Simulation summary

Ag5Te2Se (space group #15) / PBEsol / volume of the unit cell: 788.7 Å³ / number of atoms in the cell: 32
NaPtGaO4 (space group Imma) / r2SCAN / volume of the unit cell (Z = 4): 311.6 Å³
ZnAl2O4 spinel (space group #227) / r2SCAN / volume of the unit cell: 527.6 Å³ / number of atoms in the cell: 56
CsKNaH2F (space group #107) / LDA / volume of the unit cell: 245.9 Å³ / number of formula units Z: 2
MgSr2PdO5 (space group #71) / r2SCAN / volume of the unit cell: 253.5 Å³ / number of atoms in the cell: 18
MnVS2 (space group #166) / r2SCAN / volume of the unit cell (hexagonal axes): 200.0 Å³ / number of atoms in the cell: 12
BaPr2NiO5 (space group #71) / r²SCAN+U+rVV10 / volume of the unit cell (Z = 2): 270.0 Å³
B2 RuTi (space group Pm-3m) / r2SCAN / volume of the unit cell (Z = 1): 28.84 Å³